Q: What does r²SCAN give for Ba3Ru2OsO9 (R-3m)?
A: The Fermi-level spin polarization is -43 %.